[r2SCAN+rVV10] Ag5BaS4 in P-1, #2: computed band gap E_g = 0.0 eV
[HSE12] Tl4Hg3CdCl4 in I-42m, #121: computed band gap E_g = 0.0 eV
[r²SCAN] PuHg2O5 in C2/c, #15: computed band gap E_g = 1.3 eV
[HSE06] HgMg2S2Se in R3m: computed band gap E_g = 1.6 eV
[r2SCAN-L] GaCuI4 in I-4, #82: computed band gap E_g = 1.9 eV
[r2SCAN+rVV10] Tm2NdTl3Se6 in C2/m, #12 (remark: 4f levels left out): computed band gap E_g = 1.4 eV
[HSE06] LiY4BiS8 in R3m: computed band gap E_g = 2.8 eV
[HSE06] Ga2S3 in Imm2, #44: computed band gap E_g = 2.6 eV; vs measured: Ga2S3 (Cc): band gap = 3.4 eV
[HISS] Sn4ZnSeTe4 in I4mm, #107: computed band gap E_g = 0.0 eV
[HSE06] ErSrF5 in C2/c, #15 (remark: 4f levels left out): computed band gap E_g = 9.6 eV
[PBEsol+DMFT] VTiHfTe6 in P3m1, #156, biaxial ε_∥ = +1.6%, (0001) plane: computed band gap E_g = 0.0 eV
[r2SCAN+rVV10] CaNi5 in P6/mmm: computed band gap E_g = 0.0 eV
[HSE06] C4H9N3O6 in P1: computed band gap E_g = 5.6 eV
[HSE06] PaCeTe4 in Imm2, #44: computed band gap E_g = 0.0 eV
[HSE06] CuMg2InSe4 in Cm: computed band gap E_g = 1.0 eV
[r²SCAN] Ga4LaSr in Immm, #71: computed band gap E_g = 0.0 eV
[GAM] Ba3CaTa2O9 in P-3m1: computed band gap E_g = 3.4 eV
[AK13] HgPb2S2Te in I-4m2, #119: computed band gap E_g = 1.4 eV
[OFR2] ordered Zn0.5Mg0.5Se in Pmc21, #26: computed band gap E_g = 2.1 eV
[HSEsol] MnSbS2Br in C2/m, #12, biaxial ε_∥ = -1%, (001) plane: computed band gap E_g = 2.0 eV
[GW (G0W0 from r2SCAN)] Cd2B2O5 in P-1, #2: computed band gap E_g = 5.1 eV
[r²SCAN] CeBN in Cmcm, no spin: computed band gap E_g = 0.0 eV
[r2SCAN+SOC] TiTaN2 in P321, #150, cell parameters taken from TaMoN2: computed band gap E_g = 0.0 eV
[HSE06] ordered PdSe0.5S1.5 in P21, #4, (100) facet, film thickness 5.8 Å: computed band gap E_g = 1.6 eV